r2SCAN predicts that hexagonal NbMn2 (P63/mmc) has a shear modulus of 99.8 GPa, a Young's modulus of 231 GPa, a Poisson ratio of 0.16, a density of 7.65 g/cm³, a hydrostatic bulk modulus of 112 GPa and a universal anisotropy index of 0.04.
r2SCAN predicts that rhombohedral AlRuF6 (R-3) has a shear modulus of 44.8 GPa, a Young's modulus of 102 GPa, a Poisson ratio of 0.14, a density of 4.40 g/cm³, a hydrostatic bulk modulus of 43.2 GPa and a universal anisotropy index of 3.9.
r2SCAN gives trigonal BaCu2GeSe2S2 (P3121) a shear modulus of 29 GPa and a Young's modulus of 73 GPa.
r2SCAN+rVV10 predicts that monoclinic Ca3AsP (P21/c) has a shear modulus of 26.5 GPa, a Young's modulus of 66.6 GPa, a Poisson ratio of 0.25, a density of 2.85 g/cm³, a hydrostatic bulk modulus of 43.8 GPa and a universal anisotropy index of 0.28.
r2SCAN gives rhombohedral Ca3GeN3 (R-3) a shear modulus of 56.3 GPa, a Young's modulus of 137 GPa, a Poisson ratio of 0.22, a density of 3.45 g/cm³, a hydrostatic bulk modulus of 81.9 GPa and a universal anisotropy index of 0.10.
r2SCAN predicts that monoclinic Zr4C2O (C2/m) has a shear modulus of 108 GPa and a Young's modulus of 268 GPa.
r2SCAN gives Ti8Zn2C3N3 (P-3m1) a shear modulus of 126 GPa, a Young's modulus of 308 GPa, a Poisson ratio of 0.22, a density of 5.30 g/cm³, a hydrostatic bulk modulus of 184 GPa and a universal anisotropy index of 0.16.
r2SCAN gives monoclinic MnPd8Pt2 (C2/m) a shear modulus of 62.8 GPa, a Young's modulus of 170 GPa, a Poisson ratio of 0.35, a density of 13.1 g/cm³, a hydrostatic bulk modulus of 190 GPa and a universal anisotropy index of 1.1.
r2SCAN+rVV10 gives tetragonal Zn2InSe4 (I-4) a shear modulus of 12 GPa and a Young's modulus of 34 GPa.
r2SCAN predicts that double perovskite Sr2YRuO6 has a shear modulus of 72.1 GPa, a Young's modulus of 186 GPa, a Poisson ratio of 0.29, a density of 5.60 g/cm³, a hydrostatic bulk modulus of 150 GPa and a universal anisotropy index of 0.30.
r2SCAN predicts that tetragonal Ni3Pd5 (P4/mmm) has a shear modulus of 72.1 GPa, a Young's modulus of 192 GPa, a Poisson ratio of 0.33, a density of 10.9 g/cm³, a hydrostatic bulk modulus of 188 GPa and a universal anisotropy index of 1.1.
r2SCAN gives orthorhombic Fe3RhPtGa (Imm2) a shear modulus of 75 GPa and a Young's modulus of 199 GPa.
r2SCAN gives Li3LaBi2 (P-3m1) a shear modulus of 29 GPa and a Young's modulus of 69 GPa.
r2SCAN+U gives K2Ni(NO3)4 (Cc) a shear modulus of 8.3 GPa, a Young's modulus of 22.0 GPa, a Poisson ratio of 0.33, a density of 2.42 g/cm³, a hydrostatic bulk modulus of 20.6 GPa and a universal anisotropy index of 0.55.
r2SCAN gives hexagonal DyCdGa (P-62m) a shear modulus of 55 GPa and a Young's modulus of 133 GPa.
r2SCAN predicts that tetragonal Sc2Pt9Ga (P4/mmm) has a shear modulus of 89.9 GPa, a Young's modulus of 238 GPa, a Poisson ratio of 0.32, a density of 17.1 g/cm³, a hydrostatic bulk modulus of 226 GPa and a universal anisotropy index of 0.25.
r2SCAN gives hexagonal Zr5RuSb3 (P63/mcm) a shear modulus of 40 GPa and a Young's modulus of 109 GPa.
r2SCAN predicts that rhombohedral LiCu3Re6Te3S8 (R-3c) has a shear modulus of 21 GPa and a Young's modulus of 55 GPa.
r2SCAN predicts that Mg2Pd2Ga3 (C2/m) has a shear modulus of 42.9 GPa, a Young's modulus of 111 GPa, a Poisson ratio of 0.30, a density of 6.58 g/cm³, a hydrostatic bulk modulus of 90.6 GPa and a universal anisotropy index of 0.81.
r2SCAN gives tetragonal Sr2InGa7 (P-4m2) a shear modulus of 27.7 GPa, a Young's modulus of 71.3 GPa, a Poisson ratio of 0.29, a density of 5.90 g/cm³, a hydrostatic bulk modulus of 55.5 GPa and a universal anisotropy index of 0.63.
r2SCAN gives tetragonal Li4RhBeH4 (P4mm) a shear modulus of 58 GPa and a Young's modulus of 132 GPa.
r2SCAN predicts that hexagonal Sr4Mg3F14 (P-62m) has a shear modulus of 37.0 GPa, a Young's modulus of 96.1 GPa, a Poisson ratio of 0.30, a density of 4.14 g/cm³, a hydrostatic bulk modulus of 79.2 GPa and a universal anisotropy index of 0.08.
r2SCAN+rVV10 predicts that monoclinic CuAlTeSe (Cc) has a shear modulus of 29 GPa and a Young's modulus of 76.1 GPa.
r2SCAN predicts that Ba2CrMn2P2O2 (P4/mmm) has a shear modulus of 50 GPa and a Young's modulus of 121 GPa.
r2SCAN predicts that rhombohedral SrScAu4Zn2 (R-3m) has a shear modulus of 23.9 GPa, a Young's modulus of 64.8 GPa, a Poisson ratio of 0.35, a density of 10.7 g/cm³, a hydrostatic bulk modulus of 69.6 GPa and a universal anisotropy index of 1.2.
r2SCAN gives tetragonal Sc2Ir3Bi (P4/nmm) a shear modulus of 33 GPa and a Young's modulus of 82 GPa.
r2SCAN gives Rh7Bi4S4 (C2/m) a shear modulus of 32.4 GPa, a Young's modulus of 89.3 GPa, a Poisson ratio of 0.38, a density of 9.69 g/cm³, a hydrostatic bulk modulus of 122 GPa and a universal anisotropy index of 1.1.
r2SCAN gives hexagonal Hf2GeN (P63/mmc) a shear modulus of 89 GPa and a Young's modulus of 229 GPa.
r2SCAN predicts that SrZnSbF (P4/nmm) has a shear modulus of 18.6 GPa, a Young's modulus of 49.8 GPa, a Poisson ratio of 0.34, a density of 5.58 g/cm³, a hydrostatic bulk modulus of 50.2 GPa and a universal anisotropy index of 1.8.
r2SCAN predicts that tetragonal Ba8Hf6O19 (P4/mmm) has a shear modulus of 79 GPa and a Young's modulus of 194 GPa.
r2SCAN+rVV10 gives wurtz-stannite Cu2CdSnS4 a shear modulus of 25 GPa and a Young's modulus of 67 GPa.
r2SCAN gives monoclinic Pd15InB8 (Cm) a shear modulus of 43 GPa and a Young's modulus of 119 GPa.